- CdS (space group C2/m, no. 12): r2SCAN+rVV10 bulk modulus 48 GPa [lab value: CdS (P63mc): bulk modulus = 62 GPa]
- In(SeO3)Cl (space group Pbca, no. 61), temperature: 600 K: r2SCAN+rVV10 median free path of the heat carriers 18 nm, median phonon group velocity (heat-carrying modes) 2.4 km s⁻¹, median τ of heat-carrying phonons 7.8 ps
- In0.4375Al0.5625As0.8125Sb0.1875/In0.25Al0.375Ga0.375Sb on GaSb(001): HSE06 + SOC conduction band offset (second layer relative to the first layer) 0.521 eV, valence band offset (first layer relative to the second layer) -0.566 eV, calculated band gap of the first layer 0.977 eV, calculated band gap of the second layer 0.932 eV
- hexagonal TaB2 (10-11)/hexagonal Hf2S (0001) interface: r2SCAN+rVV10 work of separation per unit area 4.40 J/m2, shortest film–substrate distance 2.38 Å, CPD 0.00827 eV
- amorphous SiN1.333, interstitial Cu atom, average over sites: hybrid DFT (HSE06) (remark: this method failed its lab check in oxides; a learned potential made the glass; only 1 of 6 sites gave a value) effective Hubbard U in charge state +1 2.55 eV
- Ba2Cr4GeSe10 (space group P-1): r2SCAN+rVV10 electron effective mass for density of states calculations 2.8 m0, CB effective density of states at room temperature 1.2e+20 cm^-3, energy separation to the next conduction band of the same spin 0.01 eV, effective hole mass 0.98 m0, mh* (DOS) 1.9 m0, Nv at room temperature 6.7e+19 cm^-3
- SrTa2O6 (space group P4/mmm, no. 123): DFT-PBEsol lowest optical-branch frequency at the BZ center (negative for an imaginary mode) 64.93 1/cm, mean electronic dielectric constant ε∞ 5.199, lattice thermal conductivity at room temperature, averaged over x, y and z 7.285 W/m-K, κ_lat ⊥ c at room temperature 8.415 W/m-K, average lattice thermal conductivity of the isotopically pure crystal at room temperature 7.291 W/m-K, n∞ (orientational average) 2.280
- Rh2SiSb (space group Pmn21, no. 31): DFT (r2SCAN) formation energy per atom -0.6 eV per atom
- Ti10Ga3As3 (space group P-62m, no. 189): DFT (r2SCAN) Ti 3d orbital occupancy per atom 3.0, band center ε_3d − EF of occupied Ti states -1.61 eV, Ga 4s orbital occupancy per atom 1.2, band center ε_4s − EF of occupied Ga states -6.86 eV, Ga 4p orbital occupancy per atom 2.7, band center ε_4p − EF of occupied Ga states -2.41 eV
- Ni4CuN (space group C2/c, no. 15): DFT (r2SCAN) CIELAB lightness L* 79, colour parameter a* 0.00, b* value 5, chroma C* 5
- beta-V2O5 (space group P21/m), Fe on V's site, site 2e at 0.2 0.25 0.4, in equilibrium with the phases into which the crystal would decompose: r2SCAN+rVV10 with HSE06 band edges (remark: further charges may be stable) midgap formation energy 2.23 eV
- MgHfN2 (space group R-3m), (10-14) surface, ending in MgHfN2 over MgHfN2, from the bulk band edges: hybrid DFT (HSE06) surface electron affinity 2.5 eV